Calculated properties

formula & symmetry & functional & result \\
\hline
RhCu2Al4 & Cmmm & HSEsol & conventional cell volume 196.9 Å³; number of atoms in the cell 14 \\
LiFeAlTe₄ & Pc, #7 & r2SCAN & unit cell volume (Z = 2) 421.5 Å³; volume per atom 30.11 Å³ \\
La₂CuAl₃ & Cm, #8 & HSE12s & unit cell volume (Z = 2) 277.4 Å³ \\
CsSrHf₆N₉ & C2, #5 & r2SCAN & cell volume V (Z = 6) 1527 Å³ \\
Ag3As11 & Cm & r2SCAN & conventional cell volume (Z = 2) 699.4 Å³; volume per atom 24.98 Å³ \\
Al₂MoNi & Cmmm, #65 & MACE-MPA-0 (machine-learned potential) & volume of the unit cell (Z = 2) 109.1 Å³ \\
BeAl₂SnO₆ & Pnma, #62 & HSE06 & cell volume V (40 atoms) 368.0 Å³ \\
BaSr2MgTe4 & P2/m & r2SCAN & volume of the unit cell (Z = 1) 293.2 Å³ \\
Cd₂OBr₂ & I4̄m2, #119 & r2SCAN & volume of the unit cell (10 atoms) 263.2 Å³; volume per atom 26.32 Å³ \\
CoPdSi2 & Pmn21 & PBE & conventional cell volume 107.0 Å³; number of atoms in the cell 8 \\
Fe₆IrGa & R3̄m, #166 & r2SCAN & volume of the unit cell (hexagonal axes, 24 atoms) 300.2 Å³; volume per atom 12.51 Å³ \\
Hf₃ScP₂ & P4̄m2, #115 & r2SCAN & unit cell volume 105.3 Å³; number of atoms in the cell 6; volume per atom 17.54 Å³ \\
SrLaAg₂As₂ & P3̄m1, #164 & PBEsol & cell volume V 141.6 Å³; number of formula units Z 1 \\
NbW2 & P-3m1 & rev-vdW-DF2 & cell volume V 49.46 Å³; number of formula units Z 1 \\
NaPb₃ & P4/mmm, #123 & r²SCAN+rVV10 & volume of the conventional unit cell (4 atoms) 114.2 Å³; volume per atom 28.56 Å³ \\
Zn₄Sn₃SiP₈ & C2, #5 & PET-MAD-S 1.6 (machine-learned potential) & volume of the unit cell 694.4 Å³; number of formula units Z 2 \\